Ba2PoO5 in #15 | r²SCAN | me* (18° from c*): 0.55 m0 | me* at 18° from a: 0.72 m0 | effective mass of electrons along the crystallographic b axis: 0.88 m0
Ho(SO4)(OH) in P21/c | r²SCAN | me* at 3° from a: 1.4 m0 | me* (3° from c*): 1.7 m0 | effective mass of electrons along the crystallographic b axis: 2.5 m0
La2ReO5 in #87 | r²SCAN | in-plane electron effective mass m*ab: 7.2 m0 | me* along c: 2.5 m0
LiAgZn2F6 in C2/c | r²SCAN | effective mass of electrons along the crystallographic b axis: 0.56 m0 | electron effective mass perpendicular to that direction: 0.58 m0
CsZnBr3 in #12 | r2SCAN+rVV10 | electron effective mass at 19° from the normal to the bc plane: 0.35 m0 | effective mass of electrons along the crystallographic b axis: 0.37 m0 | electron m* at 19° relative to the c axis: 0.44 m0
TlBiW2O8 in #15 | r²SCAN | me* (17° from c*): 0.78 m0 | effective mass of electrons along the crystallographic b axis: 1.4 m0 | me* at 17° from a: 1.4 m0
CrTi6O12 in #2 | r2SCAN+U | electron effective mass along a direction 12° from [1−10]: 6.8 m0 | me* (6° from c*): 14 m0 | electron effective mass along a direction 11° from [110]: 20 m0
RbPbPS4 in #19 | r2SCAN+rVV10 | electron effective mass along a: 0.40 m0 | effective mass of electrons along the crystallographic b axis: 0.97 m0 | me* along c: 34 m0
Nd2GeCl2 in #164 | r2SCAN+rVV10 | in-plane electron effective mass m*ab: 0.22 m0 | me* along c: 0.75 m0
Pb(SeO3)2 in #14 | r²SCAN | electron effective mass at 16° from the normal to the bc plane: 0.50 m0 | effective mass of electrons along the crystallographic b axis: 0.66 m0 | electron m* at 16° relative to the c axis: 1.9 m0
NaNb3Te4O16 in #11 | r²SCAN | effective mass of electrons along the crystallographic b axis: 0.56 m0
Ba3GeTe4 in #31 | r2SCAN+rVV10 | me* along c: 0.32 m0 | effective mass of electrons along the crystallographic b axis: 0.32 m0
LaTaON2 (lanthanum tantalum oxynitride) in #1 | r²SCAN | electron effective mass along a direction 9° from [01−1]: 0.45 m0 | electron effective mass along a direction 6° from [011]: 0.50 m0 | me* at 11° from a: 0.84 m0
AcAl3(BO3)4 in #155 | r²SCAN | in-plane electron effective mass m*ab: 1.9 m0 | me* along c: 0.85 m0
C16H18RuS2 in #2 | r2SCAN+rVV10 | electron m* at 8° relative to the c axis: 1.9 m0 | effective electron mass at 16° to the b* axis: 3.3 m0 | electron effective mass at 3° from the normal to the bc plane: 35 m0
CaPtTeO6 in #149 | r²SCAN | in-plane electron effective mass m*ab: 2.5 m0 | me* along c: 4.5 m0
Sr2ZnHfS5 in Cmc21 | r²SCAN | electron effective mass along a: 0.23 m0 | me* along c: 0.97 m0 | effective mass of electrons along the crystallographic b axis: 4.9 m0
CsNa2MnO4 in I-42m | r2SCAN+U | in-plane electron effective mass m*ab: 47 m0 | me* along c: 7.2 m0
K4P21I in #63 | r2SCAN+rVV10 | me* along c: 0.59 m0 | effective mass of electrons along the crystallographic b axis: 0.96 m0 | electron effective mass along a: 3.1 m0
CuSnIrS4 in #74 | r²SCAN | electron effective mass along a: 0.45 m0 | me* along c: 0.46 m0 | effective mass of electrons along the crystallographic b axis: 0.60 m0
ScO2 (scandium dioxide) in #12 | r²SCAN | electron effective mass along a: 1.1 m0 | effective mass of electrons along the crystallographic b axis: 1.4 m0 | electron effective mass perpendicular to the ab plane: 15 m0
Na5NpS5 in #12 | r²SCAN | me* (23° from c*): 3.4 m0 | electron effective mass along a direction 3° from [10−1]: 7.2 m0 | effective mass of electrons along the crystallographic b axis: 12 m0
PdZr2S4 in #8 | r²SCAN | electron effective mass at 2° from the normal to the bc plane: 0.70 m0 | effective mass of electrons along the crystallographic b axis: 0.86 m0 | electron m* at 2° relative to the c axis: 1.3 m0
ordered CrSe0.5S1.5 in #156 | r2SCAN+rVV10 | in-plane electron effective mass m*ab: 2.6 m0